First-principles data

Calculations on orthorhombic Cu<sub>2</sub>SiTeSe<sub>2</sub> (Imm2) with r2SCAN meta-GGA yield a volume of the unit cell of 268.9 Å³ and a number of formula units Z of 2.
With r2SCAN meta-GGA, we obtain for Ca16Si17N34 (F-43m) a unit cell volume (Z = 4) of 3371 Å³.
With DFT (PBEsol), we obtain for MoFe3Si2 (P4/mmm) a volume of the conventional unit cell (Z = 1) of 65.78 Å³.
Calculations on orthorhombic Mg<sub>3</sub>TaN<sub>3</sub> (Cmcm) with DFT (PBEsol) yield a unit cell volume (28 atoms) of 363.5 Å³ and a volume per atom of 12.98 Å³.
Calculations on 14H-SiC (P3m1) with PET-OMat-S (machine-learned potential) yield a cell volume V (28 atoms) of 293.6 Å³.
With r2SCAN meta-GGA, we obtain for BaSrZrS4 (P21/m) a volume of the unit cell (14 atoms) of 414.1 Å³.
Calculations on triclinic KAgBr<sub>6</sub> (P-1) with r2SCAN+rVV10 yield a unit cell volume (8 atoms) of 266.2 Å³.
With DFT (PBEsol), we obtain for rhombohedral Sb<sub>3</sub>AlPAs<sub>3</sub> (R3m) a cell volume V (hexagonal axes) of 696.6 Å³ and a number of atoms in the cell of 24.
Calculations on TlNbOBr4 (C2) with rVV10 yield a cell volume V (Z = 2) of 385.0 Å³ and a volume per atom of 27.50 Å³.
Calculations on orthorhombic Pt<sub>4</sub>CuSb<sub>3</sub> (Ibam) with r2SCAN+rVV10 yield a unit cell volume of 1181 Å³ and a number of formula units Z of 8.
With r2SCAN meta-GGA, we obtain for Ba3Co(CN)3 (P63/m) a volume of the unit cell (20 atoms) of 411.2 Å³.
With DFT (PBEsol), we obtain for ZrGe3Si2N8 (R-3m) a volume of the unit cell (hexagonal axes) of 422.7 Å³, a number of formula units Z of 3 and a volume per atom of 10.07 Å³.
With r2SCAN+rVV10, we obtain for BaSb2F12 (P-1) a cell volume V of 207.9 Å³, a number of formula units Z of 1 and a volume per atom of 13.86 Å³.
Calculations on tetragonal ordered Hf<sub>0.5</sub>Zr<sub>0.5</sub>TiSb (I4mm) with DFT (PBEsol) yield a unit cell volume (12 atoms) of 237.6 Å³.
With RPBE, we obtain for L10 NiPt (P4/mmm) a unit cell volume (2 atoms) of 27.40 Å³.
With DFT (PBEsol), we obtain for YSc3Al3N7 (R3m) a cell volume (hexagonal axes) of 436.4 Å³, a number of formula units Z of 3 and a volume per atom of 10.39 Å³.